r²SCAN+rVV10 gives a (110)-oriented surface of AgCd2GaTe4 (space group I-42m) (Te-terminated, with 2 Cd beneath and, on the other side, AgGaTe2-terminated, with Te beneath) an average surface energy of 0.39 J/m^2 and a mean direction-averaged surface stress (tensile positive) of 0.5 N/m.
PBEsol gives K2CdO2 (space group I4/mmm) (remark: without LO-TO splitting) an ω_max(Γ) of 631 cm^-1.
PBEsol gives Ga4SnSb2Se (space group I-42m) a C44 of 34.75 GPa, a ν (Hill average) of 0.263, a longitudinal wave speed cL in a polycrystal of 3.989 km/s, a polycrystalline shear wave velocity of 2.263 km/s and a Debye temperature from elastic constants of 247.9 K.
r²SCAN + SOC gives HfTe5 (hafnium pentatelluride) (space group Cmcm) (remark: The undoped crystal's own electrons and holes change the coefficient by 10 μV/K or more up to 10¹⁹ per cm³ at 300 K, up to 10²⁰ at 600 K and up to 10²⁰ at 900 K, and the second set's often at heavier doping and lower temperature too. Those values, of which some even have their sign reversed, hang on the gap, and on giving electrons and holes the same relaxation time. r2SCAN can close a real gap. HSE06 gives these bands a gap of 0.06 eV) an undoped thermopower at 300 K with ∇T along c of -133 uV/K, an undoped thermopower at 600 K with ∇T along c of -140 uV/K and an undoped thermopower at 900 K with ∇T along c of -125 uV/K.
r2SCAN predicts that FeCo3Ir4 (space group I4/mmm) has an optical dielectric constant (real part, 633 nm) of -22 and an optical dielectric constant (imaginary part, 633 nm) of 40.
r²SCAN with HSE06 band edges predicts that a N_Se center in Sr2Sb2O2Se3 (space group C2/m) (site 4i at 0.37 0 0.3, in the growth that favours it most) (remark: By its imaginary polar vibration the perfect crystal would distort at 0 K, and these numbers are for the undistorted form) has a defect formation energy at mid-gap of 2.27 eV.
PET-MAD-S 1.6 (machine-learned potential) predicts that KNa2P (space group R3m) has a lowest zone-center optical phonon frequency (negative if imaginary) of 72.49 cm^-1.
r2SCAN gives a (101)-oriented surface of scheelite scandium vanadate (O-terminated, with O, V and O beneath) a γ_surf of 1.08 J/m^2.
r²SCAN+D3 gives rock-salt uranium monoxide a U spin moment of 1.68 μ_B.
r2SCAN gives W3Mo4Cr (space group P4/mmm) a bulk modulus under hydrostatic loading of 261 GPa.
r2SCAN gives Ba12IrAu6 (space group R-3) an ωp of 1.45 eV, a root-mean-square Fermi velocity of 2.38 ×10⁵ m/s, a smallest intraband plasma frequency of 1.32 eV and a max. plasma freq. of 1.68 eV.
r2SCAN gives Ba3Ni7B2 (space group R-3m) a L* (CIELAB colour) of 77, a CIE 1976 a* coordinate of 0.00, a CIE b* of 1 and a chroma in the CIE L*a*b* colour space of 1.
PBEsol gives TiAl3-type TaPd3 (+1.5% biaxial strain in the (001) plane) a DOS within ~0.2 eV of EF of 0.368 states/eV per atom, a mean magnitude of the group velocity on the Fermi surface of 5.204 10⁵ m/s, an energy difference ΔE with respect to the unstrained lattice of 6.983 meV per atom and a half-trace of the in-plane stress tensor (compression negative) of 4.745 GPa.
r2SCAN predicts that MgTa2Co3Sb3 (space group Cc) has a calculated Eg of 1.16 eV.
r2SCAN gives Ni5AuGa4 (space group P4/mmm) a shear modulus of 47.2 GPa, a modulus of elasticity in tension of 130 GPa, a Poisson's ratio ν of 0.38, a density of 10.4 g cm⁻³, a bulk modulus under hydrostatic loading of 178 GPa and an AU of 5.2.
PBEsol+DMFT at 600 K with a fixed double counting gives Ti2Nb3Fe10Sn5 (space group Imm2) a proportion of states on the magnetic ions at the poorer edge of the DMFT band gap, defined as 0 if the gap is absent or set by a broad band of 0.00 %.
r2SCAN predicts that ScAgSe2 (space group C2/m) has a formation energy from the elements of -1.29 eV atom⁻¹.
rev-vdW-DF2 predicts that TaNb2WTe8 (space group P-6m2) has a calculated Eg of 0.00 eV.
r²SCAN+U gives ErCu(TeO3)2Br (space group P2_1/c) a shortest Te–O distance of 1.87 Å, a shortest Cu–O distance of 1.90 Å, a shortest Er–O distance of 2.28 Å and a shortest Cu–Br distance of 2.92 Å.
r²SCAN with the coupling to phonons predicts that LaPdO3 (space group Pnma) has a linear specific heat coefficient at the r2SCAN level of 7.51 mJ/(mol K²).
PBEsol predicts that RhPb (space group P6/mmm) has an a-axis length of 5.664 Å and a cell parameter along the c axis of 4.440 Å. Experiment gives it a = 5.678, c = 4.428 Å (CoSn type, X-ray diffraction).
r2SCAN gives Ni3TiS4 (space group P-43m) (remark: With all its spins parallel, the crystal lies 19 meV per spin above this order in r2SCAN, which is far more than in the model. So its spins don't follow the model, and none of these values can be relied on) an average spin moment per Ni atom including induced moments of 1.07 μ_B.
r2SCAN gives Ba2CaPt4Zn3 (space group P-4m2) a B0 of 70 GPa.
r2SCAN predicts that HfGa2Al3 (space group P-4m2) has a magnitude of e²qQ/h at the Ga site of 35.2 MHz and a max. NQR freq. (Ga) of 18.2 MHz.